First-principles data

NbFeRh6 intermetallic (P4/mmm) by r2SCAN -> elastic tensor component C11 469 GPa, elastic tensor component C12 112 GPa, elastic tensor component C13 195 GPa, elastic tensor component C33 391 GPa, elastic tensor component C44 183 GPa, elastic tensor component C66 94.3 GPa